| Crystal | Space group | Method | B0 [GPa] |
|---|---|---|---|
| MgTi₂C | R3m | PBEsol | 101 |
| Ca₂NiPtZn | Imm2 | r2SCAN | 77 |
| Fr2Te | Fm-3m | r²SCAN+rVV10 | 12 |
| Zr₄AgIn₅ | P4/mmm | r2SCAN | 97 |
| Bi3SbSe6 | P21/m | r²SCAN+rVV10 | 31 |
| EuMnOSe | Cmc2₁ | r2SCAN | 62 |
| ZrAsSe | Immm | PBEsol | 105 |
| FeCu3Zn4 | P4/mmm | r2SCAN | 134 |
| Al₄PAs₂Sb | P4̄2m | GFN1-xTB (tight binding) | 71 |
| C₁₆H₁₄MnN₈ | P2₁/c | r²SCAN+rVV10 | 10 |
| W₂Nb₂CN | P3m1 | HSE06 | 293 |
| ScWSi | P-62m | LDA | 173 |